Task: estimate the r2SCAN+rVV10 result for BaCa$_2$P$_2$(0001) (P$\bar{3}$m1) (Ca-terminated, with P beneath).
Answer: outward relaxation of surface Ca atoms relative to the slab center 0.01 Å

Q: What does PET-MAD-S 1.6 (machine-learned potential) give for Cs$_4$Ca$_2$Cl$_4$IBr$_3$ (Amm2) (uniaxial strain ∥ [010]: -1%)?
A: The cell volume per atom is 38.5 Å³ per atom.

Task: estimate the DFT-r2SCAN result for Ba$_3$CaPt$_2$O$_9$ (P$\bar{3}$m1).
Answer: electronic DOS at the Fermi energy 0.50 per eV per atom

Task: estimate the HSE06+D3 result for a two-dimensional (2D) nanosheet of trigonal ZnB2C8N8 (P-3m1) (1 layer thick).
Answer: cleavage energy E$_{cl}$ 0.34 J/m2

Task: estimate the DFT-r2SCAN result for V$_2$Ru$_3$Pd$_3$ (Pmmm).
Answer: V 3d contribution to N(E$_F$) in states per eV per V atom 0.69, Ru 4d contribution to N(E$_F$) in states per eV per Ru atom 0.78 and Pd 4d contribution to N(E$_F$) in states per eV per Pd atom 0.38

Task: estimate the r2SCAN+rVV10 result for Cu(001) on Si-ended Mo3Si(110) (A15 structure).
Answer: interface separation energy 3.46 J/m2, interfacial work of adhesion (bounded above by 2γ of the metal) 3.46 J/m2, contact angle θ 45 degrees and interfacial distance 1.64 Å

Task: estimate the DFT-r2SCAN result for Ti$_2$TaAu (P4/mmm).
Answer: electric field gradient V$_{zz}$ at Ti 1.54 ×10²¹ V/m², Ti-site field-gradient asymmetry parameter 0.00, abs(C$_Q$) for Ti 9.21 MHz, max. NQR freq. (Ti) 1.97 MHz, electric field gradient V$_{zz}$ at Ta 27.0 ×10²¹ V/m² and Ta-site field-gradient asymmetry parameter 0.00

Q: What does r2SCAN+rVV10 give for Cs$_2$Ag$_2$ZrSe$_4$ (C222)?
A: The hole effective mass along the a axis is 0.64 mₑ, the hole effective mass along c is 0.70 mₑ and the m*$_h$,b is 5.4 mₑ.

Q: What does r2SCAN+SOC give for Ag2MgHgF6 (R-3)?
A: The calculated minimum direct energy gap is 1.357 eV.

Q: What does DFT-r2SCAN give for RbHf7N8 (R-3m)?
A: The bulk modulus B$_0$ is 207 GPa.

Task: estimate the r2SCAN+rVV10 with HSE06 band edges result for a Cd monovacancy in Hg$_2$Cd$_2$ZnTe$_5$ (I$\bar{4}$m2) (Δμ at the growth limit of lowest defect ΔH$_f$) (remark: further charges may be stable).
Answer: formation energy with the Fermi level at midgap 0.93 eV

Task: estimate the DFT-r2SCAN result for KHo(CO3)2 (C2/c).
Answer: average phonon frequency of the K atoms 127 cm-1, average phonon frequency of the Ho atoms 136 cm-1, average phonon frequency of the C atoms 1015 cm-1 and average phonon frequency of the O atoms 500 cm-1

Task: estimate the r2SCAN+rVV10 result for a-SiBON (25.8 at.% Si, 15.2 at.% B, 28.3 at.% O and 30.7 at.% N) (remark: a learned potential made the glass).
Answer: speed of sound (longitudinal) 7.81 km/s and transverse sound velocity 4.51 km/s

Task: estimate the DFT-HSE06 result for the (11-23) face of TbFe3(BO3)4 (terbium ferroborate) (R32) (terminated by half a layer of O over half a layer of Fe, B, 2 O, 2 O (out of 3 O), half a layer of B, Fe, 2 O, 2 O, B (out of BO) and 2 Fe, from the bulk band edges) (remark: 4f levels left out).
Answer: VBM depth below vacuum 8.00 eV

Task: estimate the DFT-r2SCAN result for ScRhSn (P-62m).
Answer: Sc 3d contribution to N(E$_F$) in states per eV per Sc atom 0.49, Rh 4d contribution to N(E$_F$) in states per eV per Rh atom 0.52, Sn 5s contribution to N(E$_F$) in states per eV per Sn atom 0.015 and Sn 5p contribution to N(E$_F$) in states per eV per Sn atom 0.44

Task: estimate the vdW-DF2 result for MnRhSb(110) (F$\bar{4}$3m) (6.4 Å slab).
Answer: magnetization M 1.29 Bohr magnetons per atom

Q: What does r2SCAN+rVV10 give for Cs$_2$Pd$_2$Au (R$\bar{3}$m)?
A: The imaginary part of the interband dielectric function at 0.5 eV is 5.8, the imaginary part of the interband dielectric function at 0.75 eV is 9.6, the imaginary part of the interband dielectric function at 1 eV is 8.6, the imaginary part of the interband dielectric function at 1.25 eV is 7.1, the imaginary part of the interband dielectric function at 1.5 eV is 6.1 and the imaginary part of the interband dielectric function at 2 eV is 4.2.

Task: estimate the r2SCAN+rVV10 and r2SCAN result for Cs$_2$S$_3$ (Cmc2$_1$).
Answer: maximum thickness-shear electromechanical coupling coefficient k² 1.6 %, maximum effective transverse piezoelectric coefficient e$_{31}$,f 0.17 C m⁻² and highest piezoelectric harvester figure of merit 0.53 GPa

Q: What does DFT-r2SCAN give for LaAg$_2$InF$_8$ (P2/m)?
A: The energy spacing of the two uppermost valence bands is 0.06 eV.

Task: estimate the DFT-HSE06 result for CH$_6$BeCl$_3$P (Pc).
Answer: calculated band gap 6.71 eV

Q: What does DFT-r2SCAN give for ScMn$_2$BC (Cmcm)?
A: The elastic shear modulus is 110 GPa, the tensile modulus is 272 GPa, the Poisson's ratio σ is 0.23, the crystal density is 5.42 g cm⁻³, the bulk modulus (K) is 170 GPa and the elastic anisotropy index Aᵁ is 0.35.

Q: What does DFT-r2SCAN give for PdGa$_5$ (I4/mcm)?
A: The real dielectric function ε$_1$(633 nm) is -12 and the imaginary part of the dielectric constant at a wavelength of 633 nm is 45.

Q: What does r2SCAN+U+rVV10 give for NaPb$_2$CrCl$_8$ (P2/m)?
A: The minimum chromium–chlorine bond distance d$_{min}$ is 2.36 Å, the minimum sodium–chlorine bond distance d$_{min}$ is 2.76 Å and the minimum lead–chlorine bond distance d$_{min}$ is 2.77 Å.

Task: estimate the DFT-r2SCAN result for SrMn2As2 (Pnma).
Answer: crystal density 5.13 g cm⁻³, energy above the convex hull of competing phases 36 meV atom⁻¹ and E$_{coh}$ per atom 3.69 eV/atom